{"compound": "In3Mg8", "space_group": "C2/m", "method": "r2SCAN", "unit cell volume [Å³]": 491.0, "number of formula units Z": 2, "volume per atom [Å³]": 22.32}
{"compound": "CaH6Mg2", "space_group": "P4/mmm", "method": "PBEsol", "unit cell volume [Å³]": 104.6, "number of formula units Z": 1}
{"compound": "tellurium disulfide", "space_group": "R-3m", "method": "PET-OMAD-S+D3(BJ) (machine-learned potential)", "remark": "doubtful: it relaxed to a cell whose proportions differ from the given one's by over 8%", "unit cell volume (hexagonal axes) [Å³]": 202.8, "number of formula units Z": 3}
{"compound": "O5SnZr2", "space_group": "Iba2", "method": "HSE06", "unit cell volume (64 atoms) [Å³]": 866.6}
{"compound": "caesium peroxide", "space_group": "Immm", "method": "PBEsol", "unit cell volume [Å³]": 203.1, "number of atoms in the cell": 8}
{"compound": "NbP2Sc", "space_group": "P4/mmm", "method": "PET-OMAD-S (machine-learned potential)", "unit cell volume (4 atoms) [Å³]": 66.51, "volume per atom [Å³]": 16.63}
{"compound": "Zr2AsTe2", "space_group": "R-3m", "method": "rev-vdW-DF2", "unit cell volume (hexagonal axes) [Å³]": 385.9, "number of formula units Z": 3}
{"compound": "MgNiY2", "space_group": "Cmmm", "method": "r2SCAN+rVV10", "unit cell volume (8 atoms) [Å³]": 186.2, "volume per atom [Å³]": 23.27}